DFT results

InAl3N2As2 (P3m1, no. 156) | r2SCAN-L | E_f: -0.48 eV per atom
Cd2ZnSeTeS (Cc) | PET-MAD-S 1.6 (machine-learned potential) | E_f: -0.74 eV per atom
CaCuSb (F-43m, no. 216) | RPA@r2SCAN | E_f: -0.70 eV per atom
Lu6IrTe2 (P-62m, no. 189) | HSE06 | E_f: -0.91 eV per atom
Sc2InSi (Amm2, no. 38) | r2SCAN | E_f: -0.58 eV per atom
HfSn2Te6, 2D sheet | PBEsol | E_f: -0.27 eV per atom
C15H9BF2O3 (P-1, no. 2) | r2SCAN+rVV10 | E_f: -0.47 eV per atom
C12H10Cl2ZnN2O4 (P-1, no. 2) | vdW-DF-cx (remark: doubtful: it includes the strain energy of another functional's geometry) | E_f: -0.42 eV per atom
La2Ni3PdAs4 (C222, no. 21) | PBEsol | E_f: -0.88 eV per atom
Ba4Pt2ZnCuSb4 (Imm2) | vdW-DF-C09 (remark: doubtful: it includes the strain energy of another functional's geometry) | E_f: -0.83 eV per atom
Al2B3N4P (Imm2, no. 44) | HSE06 (remark: doubtful: it includes the strain energy of another functional's geometry) | E_f: -0.81 eV per atom
Sr4RhAg3 (R-3m, no. 166) | mBEEF | E_f: -0.26 eV per atom
Na3Ce3InS8 (R-3m, no. 166) | r2SCAN+rVV10 | E_f: -1.77 eV per atom
Cs2SnCl5I (I4mm, no. 107) | N12 | E_f: -1.39 eV per atom
Ba3Lu2Y2O9 (R3, no. 146) | r2SCAN | E_f: -3.47 eV per atom
Mg4InSn4 (I4/m, no. 87) | r2SCAN | E_f: -0.01 eV per atom